Formula	Symmetry	Case	Method	Computed direct gap E_g,dir [eV]
hexagonal dipotassium peroxide	P-6m2	-	HSE06	3.903
tetragonal Cs5HF4 (110)	I4/m	slab thickness = 13.4 Å	HSE12s	3.745
monoclinic CH7P7O4	Pc	biaxially strained by +2% in the (100) plane	optB86b-vdW	1.258
triclinic C4H12I4N2	P-1	P = 1.5 GPa	PBEsol	1.786